DFT results

According to r2SCAN, Hf₂Cu₂Al₃ (No. 63) has a reflectivity (450 nm) of 53 %, a reflectivity (550 nm) of 57 %, a reflectivity (633 nm) of 57 % and a reflectivity (650 nm) of 57 %. According to r2SCAN, MgCuAs (No. 62) has a theoretical aV (lowest direct gap) of -4.75 eV and a bulk modulus of 86.9 GPa. According to r2SCAN, CuAg8 (P-31m) has a ⟨q_Bader⟩(Cu) of 0.12 e and a ⟨q_Bader⟩(Ag) of -0.02 e. At the r2SCAN level, Tl (Fm-3m) shows a net magnetization of 0.00 Bohr magnetons per atom. At the r2SCAN level, Zr₂Zn₂Sn (No. 65) shows an average volume of zirconium atoms by Bader partitioning of 16.7 Å³, an average volume of zinc atoms by Bader partitioning of 17.2 Å³ and an average volume of tin atoms by Bader partitioning of 26.3 Å³. According to HSE06, Tl₂FeSnCl₆ (No. 2) has a magnitude of the largest Fe magnetic moment within atomic spheres of 3.58 Bohr magnetons. According to r2SCAN, Sc2InAl5N8 (Pm) has a theoretical largest energy gap near the Fermi level of 3.339 eV and a theoretical energy gap between occupied and unoccupied states of 3.339 eV. At the r2SCAN level, InGa₅Sn (No. 123) shows an electric field gradient Vzz at In of 5.31 ×10²¹ V/m², an EFG asymmetry parameter η at the In site of 0.00, a magnitude of the In quadrupole coupling constant of 99.1 MHz and an In NQR frequency ν_NQR (highest line) of 16.5 MHz. At the HSE06 level, HfTi2O6 (Pbcn) shows a cell volume per atom of 10.8 Å^3/atom. At the r2SCAN level, LaTiGe₃ (No. 194) shows a 5d-projected electron count per La site in the occupied bands of 2.1, a centre of gravity of the occupied La 5d states with respect to the Fermi energy of -3.30 eV, a 4f-projected electron count per La site in the occupied bands of 0.2, a centre of gravity of the occupied La 4f states with respect to the Fermi energy of -1.62 eV, a 3d-projected electron count per Ti site in the occupied bands of 3.0 and a centre of gravity of the occupied Ti 3d states with respect to the Fermi energy of -1.82 eV. At the LDA level, TiCu3 (Pmmn) shows an electronic density of states near the Fermi level (within about 0.2 eV) of 0.656 states/eV per atom. According to r2SCAN+rVV10 with HSE06 band edges, R3m BaTiO₃(11-20)/R-3m BaGeF₆(01-12) has a barrier height for holes going from the film to the substrate of 3.60 eV and a barrier height for electrons going from the substrate to the film of -1.29 eV.